DFT results

At the r2SCAN level, monoclinic Zr₃InN (C2/m) shows a modulus of rigidity of 66.4 GPa, an elastic modulus of 170 GPa, a Poisson's coefficient ν of 0.28, a density of 7.16 g cm⁻³, a B of 126 GPa and a universal elastic anisotropy index of 0.55.

At the r2SCAN level, rhombohedral SrCaIn₄O₈ (R3m) shows a modulus of rigidity of 34.5 GPa, an elastic modulus of 95.0 GPa, a Poisson's coefficient ν of 0.38, a density of 5.78 g cm⁻³, a B of 128 GPa and a universal elastic anisotropy index of 0.88.

According to r2SCAN, tetragonal Ca₂ZnBiN (P4/mmm) has a modulus of rigidity of 45.7 GPa, an elastic modulus of 112 GPa, a Poisson's coefficient ν of 0.22, a density of 5.94 g cm⁻³, a B of 65.2 GPa and a universal elastic anisotropy index of 0.45.

At the r2SCAN level, cubic Pd₇Te (Fm3̄m) shows a modulus of rigidity of 26 GPa and an elastic modulus of 75 GPa.

At the r2SCAN level, orthorhombic SrYRh₆B₄ (Pmmm) shows a modulus of rigidity of 103 GPa, an elastic modulus of 265 GPa, a Poisson's coefficient ν of 0.29, a density of 8.73 g cm⁻³ and a B of 207 GPa.

At the r2SCAN+U level, monoclinic Ca₂MnPtO₆ (C2/m) shows a modulus of rigidity of 45.2 GPa, an elastic modulus of 125 GPa, a Poisson's coefficient ν of 0.39, a density of 6.40 g cm⁻³, a B of 181 GPa and a universal elastic anisotropy index of 17.

According to r2SCAN+rVV10, monoclinic Ba₂GaSnN (P2₁/m) has a modulus of rigidity of 24.5 GPa, an elastic modulus of 61.7 GPa, a Poisson's coefficient ν of 0.26, a density of 5.46 g cm⁻³, a B of 41.3 GPa and a universal elastic anisotropy index of 0.31.

According to r2SCAN, tetragonal CuAlOSe (P4/nmm) has a modulus of rigidity of 37 GPa and an elastic modulus of 100 GPa.